DFT results

formula & symmetry & method & Ce spin moment magnitude (with SOC) [μ_B] & spin contribution to the total magnetic moment with SOC [μB per formula unit] \\
\hline
TlCeIn2Br6 & R3 & r2SCAN+U & 1.00 & 0.99 \\